Computed values

Ag6 Au5 Zn1 in Immm
functional: r2SCAN
unit-cell volume: 410.8 Å³
number of formula units Z: 2
volume per atom: 17.12 Å³

B6 Co7 U4 in Im-3m
functional: r2SCAN
unit-cell volume: 430.1 Å³
number of atoms in the cell: 34

Ag2CuAu3I8 in C2
functional: SevenNet-l3i5 (machine-learned potential)
unit-cell volume: 1119 Å³
number of atoms in the cell: 28

Ca2 N9 Sc8 in R-3m
functional: r2SCAN
unit-cell volume (hexagonal axes): 733.0 Å³
number of atoms in the cell: 57

Nd1 O1 Sb1 Zn1 in P4/nmm
functional: HSEsol
unit-cell volume (8 atoms): 161.5 Å³

NaLiMg4Al10Te20 in I-4
functional: r2SCAN+rVV10
unit-cell volume: 2321 Å³
number of formula units Z: 2

Al1 Hg1 Sc2 in P4/mmm
functional: HSE06
unit-cell volume (4 atoms): 81.89 Å³

Al4 B10 Cr1 in P6/mmm
functional: PBE
unit-cell volume (Z = 1): 125.9 Å³

Nb1 S3 Se1 W1 in R3m
functional: GFN1-xTB (tight binding)
unit-cell volume (hexagonal axes, Z = 3): 302.6 Å³

As1 Br1 Mg1 Te2 in C2/m
functional: PBEsol
unit-cell volume (Z = 4): 580.2 Å³

Ag10 Au1 Pt1 in Cm
functional: r2SCAN
unit-cell volume (Z = 2): 411.0 Å³

Cu4 Nb1 Ru2 Ta1 in Pmm2
functional: PBEsol
unit-cell volume: 107.4 Å³
number of atoms in the cell: 8

Se1 Sn1 Te1 in C2/m
functional: PBEsol
unit-cell volume (12 atoms): 328.3 Å³

Bi1 O2 Sc1 Se1 in Cmcm
functional: MACE-MPA-0 (machine-learned potential)
unit-cell volume: 347.2 Å³
number of atoms in the cell: 20

H3 Li1 O1 S1 in C2/m
functional: r2SCAN+D3(BJ)
unit-cell volume (24 atoms): 263.3 Å³

gold(III) bromide in R-3m
functional: HSE06
unit-cell volume (hexagonal axes, Z = 3): 381.3 Å³
volume per atom: 31.77 Å³

Al1 Mg1 S5 Sc1 Zn1 in P3m1
functional: optB86b-vdW
unit-cell volume (36 atoms): 731.9 Å³

Cd1 O6 Ti2 Zn1 in R3
functional: SevenNet-0 (machine-learned potential)
unit-cell volume (hexagonal axes, 30 atoms): 343.3 Å³

Au1 Zn1 Zr2 in P4/mmm
functional: HSE12s
unit-cell volume (4 atoms): 76.98 Å³

Pm4 Te3 Tl1 in Cmmm
functional: r2SCAN+rVV10
unit-cell volume (16 atoms): 500.6 Å³

ordered GaP0.5Sb0.5 in P3m1
functional: MACE-MPA-0 (machine-learned potential)
unit-cell volume (4 atoms): 102.0 Å³

P2 Sc1 Zr1 in C2/m
functional: MACE-MPA-0 (machine-learned potential)
unit-cell volume (Z = 2): 146.6 Å³

ordered Ba0.5Sr0.5Te in P4/mmm
functional: r2SCAN
unit-cell volume: 164.4 Å³
number of atoms in the cell: 4

tetragonal CsAuI3
functional: PBE
unit-cell volume (20 atoms): 895.1 Å³